Simulation summary

We ran DFT (LDA) on zinc-blende boron nitride and found that its unit-cell volume (8 atoms) is 46.00 Å³.

We ran SCAN on AgLiTe in Cmme and found that its unit cell volume is 320.4 Å³, its number of formula units Z is 4 and its volume per atom is 26.70 Å³.

When K₂HfAs₂O₈ in P3̄ is calculated with DFT (r2SCAN), the unit-cell volume (Z = 1) is 222.8 Å³.

We ran DFT (r2SCAN) on TlRu₂P₂ in I4/mmm and found that its unit-cell volume (10 atoms) is 207.9 Å³ and its volume per atom is 20.79 Å³.

When CsCl-type cesium hydride in Pm3̄m is calculated with DFT (r2SCAN), the volume of the conventional unit cell is 55.71 Å³, the number of formula units Z is 1 and the volume per atom is 27.85 Å³.

We ran r²SCAN+rVV10 on tetraarsenic trisulfide (As₄S₃) in P2₁/m and found that its unit cell volume is 372.7 Å³ and its number of formula units Z is 2.

When HgNa₂Br₂Cl₂ in Cmmm is calculated with DFT (PBEsol), the unit cell volume is 373.4 Å³, the number of atoms in the cell is 14 and the volume per atom is 26.67 Å³.

When PtSeTe in P3m1 is calculated with PBE+D3(BJ), the unit-cell volume is 65.23 Å³ and the number of formula units Z is 1.